Ag2In4AsPTe4 in C222 / r²SCANh (remark: doubtful: it includes the strain energy of another functional's geometry) / energy of mixing from AgIn2AsTe2 and AgIn2PTe2 in the I-4m2 structure: -0.078 meV/atom
(001)-oriented Mg$_{3}$Ta$_{2}$O$_{8}$ surface in C2/c, No. 15, outermost layer Mg, subsurface O, from the bulk band edges / DFT-r2SCAN / surface electron affinity: 2.64 eV
Ti$_{3}$PtN in Imma, No. 74 / DFT-r2SCAN / resistivity times mean free path along worst axis: 31.4 ×10⁻¹⁶ Ω m²
Nb2Fe3Sn2 in R3m / MACE-MPA-0 (machine-learned potential) / lowest optical phonon at the zone centre (negative if imaginary): 116.4 cm⁻¹
CdBeSe$_{2}$ in Pna2$_{1}$, No. 33 / r²SCAN shifted to the HSE06 gap / refractive index at long wavelengths: 2.44 / electronic permittivity: 5.94 / refractive index at 589 nm: 2.58 / birefringence at long wavelengths: 0.056 / birefringence at 589 nm: 0.073 / Abbe number: 12
YOF (yttrium oxyfluoride) in P2$_{1}$/c, No. 14 / DFT-r2SCAN / band edge's slope at 300 K (conduction edge at a fixed lattice): -0.55 meV/K / band edge's zero point shift (conduction edge at a fixed lattice): -226 meV / band edge's shift at 300 K (conduction edge at a fixed lattice): -319 meV
ordered VW$_{0.5}$Mo$_{0.5}$ in Fm$\bar{3}$m, No. 225 / OFR2 / volume: 14.2 Å³ per atom
Y$_{2}$Mo$_{2}$C$_{3}$ in C2/m, No. 12 / DFT-r2SCAN / shear modulus: 106 GPa / Young's modulus: 262 GPa